Within PET-OMat-S (machine-learned potential), orthorhombic TaZr (#65) is found to have a conventional cell volume of 80.91 Å³ and a number of formula units Z of 2.
Within r2SCAN+rVV10, CsK2TeCl (Cmcm) is found to have a conventional cell volume (Z = 4) of 860.0 Å³.
Within r2SCAN+rVV10, trigonal Hf2ScS6 (#164) is found to have a conventional cell volume (9 atoms) of 198.5 Å³.
Within r2SCAN, MgZn2Ga (Cmcm) is found to have a conventional cell volume of 268.0 Å³ and a number of atoms in the cell of 16.
triclinic C8H10BrNO (#2) was studied in r2SCAN+D3(BJ)-ATM, where its conventional cell volume (42 atoms) equals 403.5 Å³ and its volume per atom equals 9.606 Å³.
Within PBEsol, Mg2Co (P6222) is found to have a conventional cell volume of 299.2 Å³, a number of atoms in the cell of 18 and a volume per atom of 16.62 Å³.
tetragonal NbLiO3 (#99) was studied in vdW-DF3-opt2, where its conventional cell volume (Z = 1) equals 62.88 Å³ and its volume per atom equals 12.58 Å³.
orthorhombic Ag3KO2 (#72) was studied in r2SCAN, where its conventional cell volume (24 atoms) equals 434.6 Å³.
Within PBE, tetragonal Ta2GeC (#115) is found to have a conventional cell volume (Z = 1) of 76.05 Å³.
orthorhombic RhMg2Sr (#63) was studied in r2SCAN, where its conventional cell volume equals 392.0 Å³ and its number of formula units Z equals 4.
Within PBE, orthorhombic InNiCoZr2 (#65) is found to have a conventional cell volume of 344.8 Å³ and a number of atoms in the cell of 20.
Within r2SCAN+D4, Th2Te5 (Cmcm) is found to have a conventional cell volume of 893.2 Å³, a number of atoms in the cell of 28 and a volume per atom of 31.90 Å³.
Within PBEsol, orthorhombic ordered In0.4Al0.6P (#44) is found to have a conventional cell volume of 445.3 Å³ and a number of atoms in the cell of 20.
rhombohedral InHf2C (#160) was studied in PBEsol, where its conventional cell volume (hexagonal axes) equals 206.8 Å³, its number of formula units Z equals 3 and its volume per atom equals 17.23 Å³.
Within r2SCANh, BaSrVWO6 (R-3) is found to have a conventional cell volume (hexagonal axes) of 794.4 Å³ and a number of atoms in the cell of 60.
Within r2SCAN+rVV10, tetragonal MgNaSb (#129) is found to have a conventional cell volume of 162.2 Å³ and a number of formula units Z of 2.
Within r2SCAN+U, PbFe4O2F10 (Amm2) is found to have a conventional cell volume (Z = 2) of 476.0 Å³ and a volume per atom of 14.00 Å³.
Within r2SCAN+rVV10, rhombohedral Cd2Sr2P2Te (#166) is found to have a conventional cell volume (hexagonal axes, Z = 3) of 569.9 Å³.
Within r2SCAN, orthorhombic CrVB3 (#63) is found to have a conventional cell volume of 159.6 Å³ and a number of formula units Z of 4.
trigonal Al4Co2CaSi3 (#164) was studied in r2SCAN, where its conventional cell volume equals 165.5 Å³, its number of formula units Z equals 1 and its volume per atom equals 16.55 Å³.
orthorhombic Ga2SSe2 (#44) was studied in HSE06, where its conventional cell volume (Z = 2) equals 245.3 Å³.
Within SevenNet-l3i5 (machine-learned potential), cubic In3AlP4 (#215) is found to have a conventional cell volume of 200.3 Å³, a number of formula units Z of 1 and a volume per atom of 25.04 Å³.
beta-tridymite SiO2 (P63/mmc) was studied in PBE, where its conventional cell volume equals 207.7 Å³ and its number of atoms in the cell equals 12.
rhombohedral WLi2SiO6 (#146) was studied in r2SCAN, where its conventional cell volume (hexagonal axes) equals 267.0 Å³ and its number of formula units Z equals 3.
Sn2Pb3Si3 (P3m1) was studied in SevenNet-l3i5 (machine-learned potential), where its conventional cell volume equals 263.5 Å³ and its number of formula units Z equals 1.
rhombohedral ScAg7F12 (#148) was studied in r2SCAN, where its conventional cell volume (hexagonal axes, Z = 3) equals 885.6 Å³.
Within r2SCAN, trigonal Al5N4 (#156) is found to have a conventional cell volume (72 atoms) of 806.4 Å³ and a volume per atom of 11.20 Å³.
Within r2SCAN+rVV10, orthorhombic Zn4HgTe5 (#36) is found to have a conventional cell volume of 1173 Å³ and a number of formula units Z of 4.
Within PBEsol+D3, half-Heusler ZnLiAs is found to have a conventional cell volume of 199.2 Å³ and a number of atoms in the cell of 12.
hexagonal In3Sr (#194) was studied in r2SCAN+rVV10, where its conventional cell volume (Z = 2) equals 225.0 Å³.
tetragonal CuNa2SbS4 (#121) was studied in PBEsol, where its conventional cell volume (Z = 2) equals 383.3 Å³.
Within mBEEF, tetragonal YBaSe2H (#123) is found to have a conventional cell volume (Z = 1) of 135.1 Å³.